Simulation summary

formula, symmetry, system, method, remark, result
HfZrO4, Cmmm, La on Zr's site, DD-RSH-CAM, further charges may be stable, trap level Et − Ev (1+/0) 0.92 eV; trap depth Ec − Et (1+/0) 5.52 eV; trap level Et − Ev (0/1−) 1.32 eV; trap depth Ec − Et (0/1−) 5.13 eV
amorphous O0.5714In0.1429Ga0.1429Zn0.1429, -, "Re_Ga, site-averaged", HSE06, this method failed its lab check; a learned potential made the glass; often metastable, trap level Et − Ev (1+/0) 2.95 eV; trap depth Ec − Et (1+/0) -0.28 eV
low quartz (silica), -, (Hf_Si + Mg_Si) complex, PBE0, -, trap level Et − Ev (1−/2−) 4.02 eV
BaY2Te4, Pnma, interstitial Y, DD-RSH-CAM, -, trap level Et − Ev (3+/2+) 1.03 eV; trap depth Ec − Et (3+/2+) 0.56 eV; trap level Et − Ev (2+/1+) 1.38 eV; trap depth Ec − Et (2+/1+) 0.21 eV
Zr3N4, Pnma, "Zr vacancy, site 4c at 0.23 0.25 0.85", r²SCAN with HSE06 band edges, -, trap level Et − Ev (2+/4−) 0.74 eV; trap depth Ec − Et (2+/4−) 1.24 eV
SrY2O4 (strontium yttrium oxide), Cmcm, H_i, r²SCAN with HSE06 band edges, -, trap level Et − Ev (1+/1−) 3.97 eV; trap depth Ec − Et (1+/1−) 0.73 eV
2H-WSe2, P63/mmc, interstitial Cl, HSE06, -, trap level Et − Ev (1+/1−) 0.25 eV; trap depth Ec − Et (1+/1−) 1.27 eV
monoclinic zirconia, -, (Si_Zr + Ta_Zr) complex, HSE06, -, trap level Et − Ev (2+/1+) 0.57 eV; trap depth Ec − Et (2+/1+) 4.64 eV; trap level Et − Ev (1+/1−) 4.69 eV; trap depth Ec − Et (1+/1−) 0.52 eV